Simulation summary

r2SCAN+rVV10 gives C₁₁H₁₈N₈O₃ in Pmn2₁, orthorhombic an energy above hull of 86 meV/atom, a cohesive energy of 4.68 eV/atom and a density of 1.43 g/cm³.
r²SCAN predicts that KCdPdF₆ in Imma, orthorhombic has an energy above hull of 53 meV/atom, a cohesive energy of 3.44 eV/atom and a density of 4.46 g/cm³.
r2SCAN+rVV10 predicts that ordered InAs₀.₈₇₅P₀.₁₂₅ in F4̄3m, cubic has an energy above hull of 2 meV/atom, a cohesive energy of 3.24 eV/atom and a density of 5.51 g/cm³.
r²SCAN predicts that CaPb₂UO₆ in P2₁/c, monoclinic has an energy above hull of 61 meV/atom, a cohesive energy of 5.55 eV/atom, a density of 8.32 g/cm³ and a formation energy with spin-orbit coupling of -2.488 eV/atom.
r2SCAN+rVV10 gives K₂CeScTe₄ in P2/m, monoclinic an energy above hull of 23 meV/atom, a cohesive energy of 4.11 eV/atom, a density of 4.60 g/cm³ and a formation energy with spin-orbit coupling of -1.545 eV/atom.
r2SCAN+rVV10 gives ordered Mg₀.₅Cd₀.₅Te in Pmn2₁, orthorhombic an energy above hull of 3 meV/atom, a cohesive energy of 2.81 eV/atom, a density of 4.79 g/cm³ and a formation energy with spin-orbit coupling of -0.761 eV/atom.
r²SCAN gives BaSnF₄ in Amm2, orthorhombic an energy above hull of 79 meV/atom, a cohesive energy of 4.73 eV/atom, a density of 4.81 g/cm³ and a formation energy with spin-orbit coupling of -3.253 eV/atom. When BaSnF4 (tetragonal, P4/nmm) is measured, the density is 5.15 g/cm³ (X-ray density).
r²SCAN gives Al₂Si₂O₇ in C2/c, monoclinic an energy above hull of 8 meV/atom, a cohesive energy of 6.46 eV/atom and a density of 3.19 g/cm³. Experiment gives Al2Si2O7 (metakaolinite) a density of 2.6 g/cm³ (298 K).
r2SCAN+rVV10 predicts that Bi₂AlS₄Cl in C2/m, monoclinic has an energy above hull of 11 meV/atom, a cohesive energy of 3.65 eV/atom, a density of 5.66 g/cm³ and a formation energy with spin-orbit coupling of -0.766 eV/atom.
r2SCAN+rVV10 predicts that PbIn₂PaBr₈ in P2/m, monoclinic has an energy above hull of 68 meV/atom, a cohesive energy of 3.42 eV/atom, a density of 4.79 g/cm³ and a formation energy with spin-orbit coupling of -1.129 eV/atom.
r2SCAN+rVV10 predicts that CuS2Cl6 in P-1 has an energy above hull of 28 meV/atom, a cohesive energy of 2.47 eV/atom and a density of 2.65 g/cm³.
r²SCAN predicts that CaCu2F11 in I4/mcm has an energy above hull of 132 meV/atom, a cohesive energy of 3.13 eV/atom and a density of 3.30 g/cm³.
r²SCAN predicts that Rb₃Eu(BO₃)₂ in Pnnm, orthorhombic has an energy above hull of 0.0 meV/atom, a cohesive energy of 5.32 eV/atom and a density of 4.49 g/cm³.
r2SCAN+U gives KBaFeF₆ in P312, trigonal an energy above hull of 70 meV/atom and a density of 3.54 g/cm³.
r²SCAN predicts that Ra₂PtPuO₆ in Fm3̄m, cubic has an energy above hull of 0.0 meV/atom, a cohesive energy of 5.38 eV/atom, a density of 10.68 g/cm³ and a formation energy with spin-orbit coupling of -2.517 eV/atom.
r²SCAN predicts that CeCuAs₂ in P4/nmm, tetragonal has an energy above hull of 0.0 meV/atom, a cohesive energy of 4.36 eV/atom and a density of 7.37 g/cm³.
r2SCAN+rVV10 predicts that Tl4Y3ScS8 in R-3m has an energy above hull of 9 meV/atom, a cohesive energy of 4.90 eV/atom, a density of 5.74 g/cm³ and a formation energy with spin-orbit coupling of -1.656 eV/atom.
r2SCAN+rVV10 gives K6InS4Cl in P63mc an energy above hull of 0.0 meV/atom, a cohesive energy of 3.30 eV/atom and a density of 2.51 g/cm³.
r²SCAN gives RbLiCuF₆ in Imma, orthorhombic an energy above hull of 58 meV/atom, a cohesive energy of 3.42 eV/atom and a density of 3.63 g/cm³.
r2SCAN+rVV10 gives C₁₅H₁₀ClNOS₂ in P1̄, triclinic an energy above hull of 243 meV/atom, a cohesive energy of 5.18 eV/atom and a density of 1.60 g/cm³.
r²SCAN predicts that SrEuMgWO6 in F-43m has an energy above hull of 16 meV/atom, a cohesive energy of 6.07 eV/atom, a density of 7.34 g/cm³ and a formation energy with spin-orbit coupling of -2.991 eV/atom.
r2SCAN+rVV10 predicts that C₆H₁₄Cl₂Na₂O₉S₂ in C2/c, monoclinic has an energy above hull of 166 meV/atom, a cohesive energy of 4.14 eV/atom and a density of 1.85 g/cm³.
r2SCAN+rVV10 predicts that CmSb₃S₆ in P2₁/m, monoclinic has an energy above hull of 3 meV/atom, a cohesive energy of 3.91 eV/atom, a density of 5.40 g/cm³, a net moment of 0.00 μB per formula unit and a formation energy with spin-orbit coupling of -0.795 eV/atom.
r2SCAN+U predicts that Rb₂PuO₃ in C2/m, monoclinic has an energy above hull of 0.0 meV/atom and a density of 6.77 g/cm³.